First-principles data

Crystal & Symmetry & Theory & Result \\
\hline
cubic Pd$_{2}$GaMg & Fm-3m, no. 225 & PBEsol & unit cell volume 235.3 Å³; number of atoms in the cell 16 \\
Cs2Ge2Se5 & C2/c & r2SCAN+rVV10 & unit cell volume 2500 Å³; number of atoms in the cell 72; volume per atom 34.72 Å³ \\
cubic SnZr$_{3}$ & Fm-3m, no. 225 & PBE & unit cell volume (Z = 4) 357.7 Å³; volume per atom 22.36 Å³ \\
orthorhombic Pd$_{2}$Nb & Fmmm, no. 69 & PBEsol & unit cell volume 186.9 Å³; number of atoms in the cell 12 \\
orthorhombic Zn$_{2}$BaSi$_{2}$O$_{7}$ & Cmcm, no. 63 & r2SCAN & unit cell volume (48 atoms) 673.9 Å³; volume per atom 14.04 Å³ \\
monoclinic ZrHf$_{2}$GeO$_{8}$ & C2/m, no. 12 & PBE & unit cell volume 262.6 Å³; number of formula units Z 2 \\
hexagonal VNb$_{3}$N$_{4}$ & P-6m2, no. 187 & MACE-MPA-0 (machine-learned potential) & unit cell volume 83.42 Å³; number of formula units Z 1 \\
rhombohedral FeNi & R-3m, no. 166 & SevenNet-l3i5 (machine-learned potential) & unit cell volume (hexagonal axes) 67.55 Å³; number of formula units Z 3 \\
hexagonal Al$_{3}$Ti$_{5}$C & P6$_{3}$/mcm, no. 193 & PBEsol & unit cell volume (18 atoms) 267.7 Å³ \\
orthorhombic Ir$_{3}$TaMg$_{2}$ & Cmmm, no. 65 & r2SCAN & unit cell volume (Z = 4) 365.5 Å³; volume per atom 15.23 Å³ \\
orthorhombic AlTi$_{2}$Ge$_{2}$ & Pmmn, no. 59 & r2SCAN & unit cell volume 158.4 Å³; number of atoms in the cell 10; volume per atom 15.84 Å³ \\
tetragonal Rb$_{2}$Cs$_{2}$OBr$_{2}$ & I4/mmm, no. 139 & mBEEF & unit cell volume (14 atoms) 564.2 Å³ \\